{"compound": "a-Zr67Ti33", "method": "r2SCAN meta-GGA", "remark": "a learned potential made the glass; some cells are partly ordered; not converged", "thermopower S at T = 300 K [μV/K]": 3.2}
{"compound": "a-W62B38", "method": "r2SCAN meta-GGA", "remark": "a learned potential made the glass; not converged", "thermopower S at T = 300 K [μV/K]": -3.4}
{"compound": "a-Zr78Si22", "method": "r2SCAN meta-GGA", "remark": "a learned potential made the glass; not converged", "thermopower S at T = 300 K [μV/K]": 1.6}
{"compound": "a-Ni61Si33Ta6", "method": "r2SCAN meta-GGA", "remark": "a learned potential made the glass; some cells are partly ordered; not converged", "thermopower S at T = 300 K [μV/K]": 3.0}